DFT results

## BaPt4Cd (F-43m, No. 216), biaxial ε_∥ = -2%, (001) plane
HSE06 hybrid DFT results
density of states within about 0.2 eV of the Fermi level: 0.473 states/eV per atom
energy relative to the unstrained cell: 9.280 meV/atom
mean in-plane stress, positive in tension: -4.088 GPa

## Ba2YZrO6 (C2/m, No. 12)
r2SCAN meta-GGA results
density of states within about 0.2 eV of the Fermi level: 1.031 states/eV per atom

## HfNbAg, (100)-oriented slab, around 8 angstroms thick, outermost silver swapped out for lithium
DFT (PBEsol) results
density of states within about 0.2 eV of the Fermi level: 0.866 states/eV per atom

## La2AuO2 (I4/mmm, No. 139), same cell size and shape as Y2AuO2
DFT (PBEsol) results
density of states within about 0.2 eV of the Fermi level: 0.342 states/eV per atom
Drude plasma energy (mean over directions): 3.376 eV
Drude plasma energy (in the basal plane): 4.089 eV
Drude plasma energy (along c): 0.865 eV
resistivity times mean free path, ρλ (mean over directions): 21.68 10⁻¹⁶ Ω m²
resistivity times mean free path, ρλ (in the basal plane): 14.78 10⁻¹⁶ Ω m²

## Ta4Pd (Fmmm, No. 69)
r2SCAN+SOC results
density of states within about 0.2 eV of the Fermi level: 0.971 states/eV per atom

## MgHfCo2 (Fm-3m, No. 225)
r2SCAN meta-GGA results
density of states within about 0.2 eV of the Fermi level: 0.218 states/eV per atom
mean Fermi velocity: 3.476 10⁵ m/s
shear modulus (Hill average): 92.49 GPa
Young's modulus (Hill average): 231.0 GPa
elastic constant C11: 275.4 GPa
elastic constant C12: 92.04 GPa

## MoAu2 (Fd-3m)
HSEsol+SOC results
density of states within about 0.2 eV of the Fermi level: 0.919 states/eV per atom

## CoPd5 (P-62m, No. 189)
r2SCAN+rVV10 results
density of states within about 0.2 eV of the Fermi level: 1.052 states/eV per atom
spin polarisation near the Fermi level: -70.53 %
largest spin moment on one atom: 2.417 μB

## HfTaGaC (P-3m1, No. 164), biaxial ε_∥ = -0.5%, (11-20) plane
HSE06 hybrid DFT results
density of states within about 0.2 eV of the Fermi level: 0.239 states/eV per atom
energy relative to the unstrained cell: 0.892 meV/atom
mean in-plane stress, positive in tension: -1.937 GPa

## NbRh3B (Pm-3m, No. 221)
r2SCAN meta-GGA results
density of states within about 0.2 eV of the Fermi level: 1.237 states/eV per atom
shear modulus (Hill average): 56.38 GPa
Young's modulus (Hill average): 157.4 GPa
elastic constant C11: 413.4 GPa
elastic constant C12: 171.5 GPa
elastic constant C44: 31.91 GPa

## Ta2Nb2CN (Imm2, No. 44)
HSE06 hybrid DFT results
density of states within about 0.2 eV of the Fermi level: 0.623 states/eV per atom

## V6PdGa (Pm-3, No. 200)
LAK results
density of states within about 0.2 eV of the Fermi level: 1.109 states/eV per atom
spin polarisation near the Fermi level: 31.46 %
largest spin moment on one atom: 0.321 μB